DFT results

r2SCAN+rVV10 with HSE06 band edges gives Fm-3m BaTe(100) on Fmmm Cs2P3(100) a valence band step from the substrate to the film of -0.94 eV and a conduction band step from the substrate to the film of -0.28 eV.
PET-OMat-S (machine-learned potential) gives Zr3AgAu5Al3 in Imm2 a polycrystalline shear modulus in the Voigt-Reuss-Hill approximation of 22.30 GPa, a Young's modulus (Voigt–Reuss–Hill average) of 63.20 GPa, an isotropic Poisson ratio (VRH) of 0.417, a longitudinal sound velocity v$_l$ (polycrystalline) of 3.794 km/s, a S-wave velocity of the polycrystalline material of 1.430 km/s and a Debye temperature Θ$_D$ from the average sound velocity of 183.1 K.